{"formula": "ScBi3Al2O9", "sg": "C2/m", "case": "on the lattice of ScBi3Fe2O9", "xc": "HISS", "calculated smallest direct gap [eV]": 3.275}
{"formula": "trigonal Li2AgF3", "sg": "#164", "case": "at 6 GPa", "xc": "DFT-LDA", "calculated smallest direct gap [eV]": 2.430}